DFT results

With r2SCAN+D3(BJ), we obtain for MoWSe$_{2}$S$_{2}$ [P1] a volume of the unit cell of 230.9 Å³, a number of atoms in the cell of 12 and a volume per atom of 19.24 Å³. With PBEsol, we obtain for CoPtNi2Ag4 [I4mm] a volume of the unit cell of 226.2 Å³ and a number of atoms in the cell of 16. Calculations on BeIr [P-6m2] with r2SCAN yield a volume of the unit cell of 22.72 Å³, a number of atoms in the cell of 2 and a volume per atom of 11.36 Å³. Calculations on MgYZn2Pb [I-4m2] with HSE06 yield a volume of the unit cell (Z = 2) of 219.1 Å³. With r2SCAN+rVV10, we obtain for BiRbCs$_{2}$Te$_{3}$ [P2$_{1}$3] a volume of the unit cell of 1319 Å³ and a number of atoms in the cell of 28. Calculations on WOF$_{4}$ [I4] with r2SCAN+rVV10 yield a volume of the unit cell of 157.8 Å³ and a number of atoms in the cell of 12. With r2SCAN, we obtain for MoBa$_{2}$N$_{2}$ [Pmmn] a volume of the unit cell (30 atoms) of 654.3 Å³ and a volume per atom of 21.81 Å³. Calculations on CsKPbO3 [P21/m] with PBEsol yield a volume of the unit cell of 243.5 Å³ and a number of atoms in the cell of 12. Calculations on Ni$_{2}$VP$_{2}$ [P-3m1] with r2SCAN yield a volume of the unit cell of 64.00 Å³ and a number of formula units Z of 1. Calculations on face-centered cubic Ti with PET-OMat-S (machine-learned potential) yield a volume of the unit cell (4 atoms) of 68.94 Å³ and a volume per atom of 17.23 Å³. With PBE, we obtain for Rb2WCl6 [Fm-3m] a volume of the unit cell (Z = 4) of 1051 Å³. Calculations on ilmenite-type SnTiO$_{3}$ with optB86b-vdW yield a volume of the unit cell (hexagonal axes) of 463.2 Å³ and a number of formula units Z of 6. Calculations on NiCu$_{2}$O$_{4}$ [Imma] with PW91 yield a volume of the unit cell (Z = 4) of 284.6 Å³. With r2SCAN, we obtain for BaLaRu2Ge2 [P4mm] a volume of the unit cell of 149.0 Å³ and a number of formula units Z of 1. With PET-OMat-S (machine-learned potential), we obtain for Hf3Zr2TiAg6 [Cmm2] a volume of the unit cell of 467.3 Å³, a number of atoms in the cell of 24 and a volume per atom of 19.47 Å³. With HSE06, we obtain for SnAl$_{2}$Ag$_{3}$Sr$_{6}$ [C2] (remark: doubtful: it relaxed to a cell whose proportions differ from the given one's by over 8%) a volume of the unit cell of 805.7 Å³ and a number of atoms in the cell of 24.